Simulation summary

silver thiocyanate (AgSCN) in C2/c, No. 15 was studied in DFT-r2SCAN, where its elastic stiffness constant C11 equals 33.4 GPa, its elastic stiffness constant C12 equals 24.9 GPa, its elastic stiffness constant C13 equals 25.6 GPa, its elastic stiffness constant C22 equals 33.8 GPa, its elastic stiffness constant C23 equals 19.1 GPa and its elastic stiffness constant C33 equals 35.2 GPa.
C2H10Cr2N2O7 in C2/c was studied in r2SCAN+U+rVV10, where its elastic stiffness constant C44 equals 11.5 GPa, its elastic stiffness constant C55 equals 13.7 GPa, its elastic stiffness constant C66 equals 7.2 GPa, its elastic stiffness constant C15 equals 3.0 GPa, its elastic stiffness constant C25 equals 0.4 GPa and its elastic stiffness constant C35 equals 5.2 GPa.
Zn4CuNi in C2/m, No. 12 was studied in DFT-r2SCAN, where its elastic stiffness constant C11 equals 176 GPa, its elastic stiffness constant C12 equals 117 GPa, its elastic stiffness constant C13 equals 83.8 GPa, its elastic stiffness constant C22 equals 143 GPa, its elastic stiffness constant C23 equals 133 GPa and its elastic stiffness constant C33 equals 175 GPa.
TiZrCS in P6_3mc, No. 186 was studied in DFT-r2SCAN, where its elastic stiffness constant C11 equals 318 GPa, its elastic stiffness constant C12 equals 96.7 GPa, its elastic stiffness constant C13 equals 105 GPa, its elastic stiffness constant C33 equals 349 GPa and its elastic stiffness constant C44 equals 148 GPa.
MgY8C4 in C2/m, No. 12 was studied in DFT-r2SCAN, where its elastic stiffness constant C11 equals 138 GPa, its elastic stiffness constant C12 equals 35.0 GPa, its elastic stiffness constant C13 equals 22.4 GPa, its elastic stiffness constant C22 equals 141 GPa, its elastic stiffness constant C23 equals 44.3 GPa and its elastic stiffness constant C33 equals 124 GPa.
Within DFT-r2SCAN, silver arsenate (Ag3AsO4) in R3c, No. 161 is found to have an elastic stiffness constant C11 of 89.8 GPa, an elastic stiffness constant C12 of 66.1 GPa, an elastic stiffness constant C13 of 74.7 GPa, an elastic stiffness constant C33 of 93.5 GPa, an elastic stiffness constant C44 of 16.9 GPa and an elastic stiffness constant C14 of 3.2 GPa.
Within r2SCAN+rVV10, BaLa5Sb6 in C2/m is found to have an elastic stiffness constant C44 of 38.8 GPa, an elastic stiffness constant C55 of 38.4 GPa, an elastic stiffness constant C66 of 26.1 GPa, an elastic stiffness constant C15 of -17.7 GPa, an elastic stiffness constant C25 of 18.2 GPa and an elastic stiffness constant C35 of 0.1 GPa.
C22H26CdN8O6 in P-1, No. 2 was studied in r2SCAN+rVV10, where its elastic stiffness constant C24 equals 0.4 GPa, its elastic stiffness constant C25 equals -2.6 GPa, its elastic stiffness constant C26 equals 1.8 GPa, its elastic stiffness constant C34 equals 6.2 GPa, its elastic stiffness constant C35 equals 3.4 GPa and its elastic stiffness constant C36 equals -2.7 GPa.
cubic perovskite strontium nickelate was studied in r2SCAN+U, where its elastic stiffness constant C11 equals 253 GPa, its elastic stiffness constant C12 equals 81.6 GPa and its elastic stiffness constant C44 equals 59.4 GPa.
GaIn5Mg4 in P-1, No. 2 was studied in DFT-r2SCAN, where its elastic stiffness constant C44 equals 15.8 GPa, its elastic stiffness constant C55 equals 16.0 GPa, its elastic stiffness constant C66 equals 18.9 GPa, its elastic stiffness constant C14 equals -3.0 GPa, its elastic stiffness constant C15 equals -2.1 GPa and its elastic stiffness constant C16 equals 3.6 GPa.
PtTe5 in C2/m, No. 12 was studied in r2SCAN+rVV10 (remark: elastically unstable), where its elastic stiffness constant C44 equals 21.9 GPa, its elastic stiffness constant C55 equals 21.6 GPa, its elastic stiffness constant C66 equals 8.5 GPa, its elastic stiffness constant C15 equals -32.9 GPa, its elastic stiffness constant C25 equals 3.1 GPa and its elastic stiffness constant C35 equals -2.3 GPa.
ZnHg2Te3 in Cc, No. 9 was studied in r2SCAN+rVV10, where its elastic stiffness constant C44 equals 14.4 GPa, its elastic stiffness constant C55 equals 14.2 GPa, its elastic stiffness constant C66 equals 19.1 GPa, its elastic stiffness constant C15 equals 6.6 GPa, its elastic stiffness constant C25 equals -6.5 GPa and its elastic stiffness constant C35 equals 0.2 GPa.
Cd3Tb in Cmcm, No. 63 was studied in DFT-r2SCAN, where its elastic stiffness constant C44 equals 28.3 GPa, its elastic stiffness constant C55 equals 42.7 GPa and its elastic stiffness constant C66 equals 24.8 GPa.
Within DFT-r2SCAN, Pa4MnO10 in I4/m, No. 87 is found to have an elastic stiffness constant C11 of 350 GPa, an elastic stiffness constant C12 of 137 GPa, an elastic stiffness constant C13 of 105 GPa, an elastic stiffness constant C33 of 369 GPa, an elastic stiffness constant C44 of 50.3 GPa and an elastic stiffness constant C66 of 84.8 GPa.
Within DFT-r2SCAN, Ni5Fe in Cmmm, No. 65 is found to have an elastic stiffness constant C44 of 150 GPa, an elastic stiffness constant C55 of 150 GPa and an elastic stiffness constant C66 of 145 GPa.
Within DFT-r2SCAN, Sn5Pt3Ca2 in Pnma, No. 62 is found to have an elastic stiffness constant C11 of 135 GPa, an elastic stiffness constant C12 of 75.3 GPa, an elastic stiffness constant C13 of 54.1 GPa, an elastic stiffness constant C22 of 148 GPa, an elastic stiffness constant C23 of 66.9 GPa and an elastic stiffness constant C33 of 152 GPa.
Within r2SCAN+rVV10, Y2LaRb3Te6 in C2/m, No. 12 is found to have an elastic stiffness constant C44 of 21.3 GPa, an elastic stiffness constant C55 of 21.2 GPa, an elastic stiffness constant C66 of 20.4 GPa, an elastic stiffness constant C15 of -9.2 GPa, an elastic stiffness constant C25 of 9.3 GPa and an elastic stiffness constant C35 of 0.0 GPa.
Within DFT-r2SCAN, Mo2Ta5Ti5 in C2/m, No. 12 is found to have an elastic stiffness constant C44 of 56.3 GPa, an elastic stiffness constant C55 of 61.4 GPa, an elastic stiffness constant C66 of 43.2 GPa, an elastic stiffness constant C15 of 8.7 GPa, an elastic stiffness constant C25 of -4.3 GPa and an elastic stiffness constant C35 of -12.2 GPa.
Fe2Rb4S5 in P-1, No. 2 was studied in r2SCAN+rVV10, where its elastic stiffness constant C45 equals 1.6 GPa, its elastic stiffness constant C46 equals -5.1 GPa and its elastic stiffness constant C56 equals -0.1 GPa.
Ir2RhCo2Ca2B4 in Fmmm, No. 69 was studied in DFT-r2SCAN, where its elastic stiffness constant C44 equals 74.9 GPa, its elastic stiffness constant C55 equals 99.0 GPa and its elastic stiffness constant C66 equals 61.1 GPa.
CoAsP in P21 was studied in DFT-r2SCAN, where its elastic stiffness constant C11 equals 328 GPa, its elastic stiffness constant C12 equals 54.7 GPa, its elastic stiffness constant C13 equals 80.6 GPa, its elastic stiffness constant C22 equals 394 GPa, its elastic stiffness constant C23 equals 53.8 GPa and its elastic stiffness constant C33 equals 324 GPa.
Ag2ScAlTe4 in I-4 was studied in r2SCAN+rVV10 and r2SCAN, where its elastic stiffness constant C11 equals 54.5 GPa, its elastic stiffness constant C12 equals 41.7 GPa, its elastic stiffness constant C13 equals 43.2 GPa, its elastic stiffness constant C33 equals 59.3 GPa, its elastic stiffness constant C44 equals 12.0 GPa and its elastic stiffness constant C66 equals 14.8 GPa.
Within r2SCAN+rVV10, AlAuTe2 in Cc, No. 9 is found to have an elastic stiffness constant C44 of 11.9 GPa, an elastic stiffness constant C55 of 17.8 GPa, an elastic stiffness constant C66 of 10.7 GPa, an elastic stiffness constant C15 of -5.8 GPa, an elastic stiffness constant C25 of -3.3 GPa and an elastic stiffness constant C35 of -3.6 GPa.
Within r2SCAN+rVV10, CuIn2Se3S in P1 is found to have an elastic stiffness constant C45 of -0.1 GPa, an elastic stiffness constant C46 of 0.4 GPa and an elastic stiffness constant C56 of -0.2 GPa.